{"compound": "K3Ce2YS6", "space_group": "C2/m", "method": "r²SCAN+rVV10", "saturation magnetization [T]": 0.072}
{"compound": "Sc2Rh5Sn", "space_group": "Pbam", "method": "r²SCAN", "plasma frequency ωp [eV]": 3.05, "root mean square (RMS) electron velocity on the Fermi surface [×10⁵ m/s]": 2.75, "ρ0 × λ [×10⁻¹⁶ Ω m²]": 16.4, "ωp,min [eV]": 2.84, "plasma frequency along the direction where it is highest [eV]": 3.15, "ρλ product along the best axis [×10⁻¹⁶ Ω m²]": 15.0}